Rb2P3 (Fmmm, No. 69) | r2SCAN + spin-orbit coupling (remark: The undoped crystal's own electrons and holes change the coefficient by 10 μV/K or more up to 10¹⁸ per cm³ at 900 K, and the second set's often at heavier doping and lower temperature too. Those values hang on the gap, and on giving electrons and holes the same relaxation time. r2SCAN usually makes a gap too narrow. HSE06 gives these bands a gap of 1.35 eV) | relaxation-time-normalized electrical conductivity of the undoped crystal parallel to the a axis at 600 K 0.00021 ×10¹⁸ per Ω m s | relaxation-time-normalized electrical conductivity of the undoped crystal parallel to the a axis at 900 K 0.010 ×10¹⁸ per Ω m s | conductivity-to-relaxation-time ratio (undoped, b direction, 600 K) 0.00034 ×10¹⁸ per Ω m s | conductivity-to-relaxation-time ratio (undoped, b direction, 900 K) 0.014 ×10¹⁸ per Ω m s | intrinsic σ/τ along c at 600 K 0.00042 ×10¹⁸ per Ω m s | intrinsic σ/τ along c at 900 K 0.016 ×10¹⁸ per Ω m s
La3AgSiSe7 (P63) | DFT-r2SCAN | high-frequency dielectric constant ε_∞ 7.49 | lattice contribution to the permittivity ε_latt 8.22 | index of refraction 2.74 | linear birefringence 0.028 | reflectivity below the band gap 0.216 | electronic dipole polarizability 51.3 Å³ per formula unit